Calculated properties

Calculations on V$_3$Te$_4$Se$_2$ in P3m1, #156 with rVV10 yield a ρ of 5.986 g/cm³, an average nearest-neighbour interatomic distance of 2.675 Å, a cell parameter a of 3.565 Å, a c-axis length of 20.70 Å and an average distance from the Te site to its 3 nearest neighbors of 2.721 Å.

Calculations on BaMgAg$_2$Zn in Imm2, #44 with r2SCAN meta-GGA yield an interband part of Im ε(ω) at a photon energy of 3 eV of 5.9 and an interband part of Im ε(ω) at a photon energy of 5 eV of 4.0.

With r2SCAN meta-GGA, we obtain for BiZnF$_5$ in C2/c, #15 a calculated VBM–CBM gap of 4.3 eV.

With r²SCAN+rVV10, we obtain for K$_3$InP$_2$ in Ibam, #72 a hole effective mass along c of 2.0 m_0, a m$_h$* along a of 2.2 m_0 and a hole effective mass along b of 8.9 m_0.

With r²SCAN+rVV10, we obtain for Al$_2$Se$_5$ in C2/m, #12 a d$_{NN}$(Al–Se) of 2.34 Å and a nearest-neighbour Se–Se distance of 2.67 Å.

With r²SCAN + spin-orbit coupling, we obtain for SrB$_2$C$_2$ in I4/mcm, #140 (remark: The undoped crystal's own electrons and holes change the coefficient by 10 μV/K or more up to 10¹⁸ per cm³ at 600 K and up to 10¹⁹ at 900 K, and the second set's often at heavier doping and lower temperature too. Those values hang on the gap, and on giving electrons and holes the same relaxation time. r2SCAN usually makes a gap too narrow. HSE06 gives these bands a gap of 0.85 eV) an intrinsic S at T = 300 K (DOS scattering model) of -63 μV K⁻¹, an intrinsic S at T = 600 K (DOS scattering model) of -184 μV K⁻¹ and an intrinsic S at T = 900 K (DOS scattering model) of -215 μV K⁻¹.

With r2SCAN meta-GGA, we obtain for AlTiN2 in P4/mmm a vibrational free energy F$_{vib}$ at T = 50 K of 79 meV atom⁻¹, a vibrational free energy F$_{vib}$ at T = 100 K of 79 meV atom⁻¹, a vibrational free energy F$_{vib}$ at T = 200 K of 74 meV atom⁻¹, a vibrational free energy F$_{vib}$ at T = 298 K of 64 meV atom⁻¹, a vibrational free energy F$_{vib}$ at T = 600 K of -2 meV atom⁻¹ and a vibrational free energy F$_{vib}$ at T = 1000 K of -144 meV atom⁻¹.

Calculations on the (0001) surface of Cs3Tb2Br9 in R-3c with r²SCAN+rVV10 yield a surface formation energy of 0.2 J/m^2.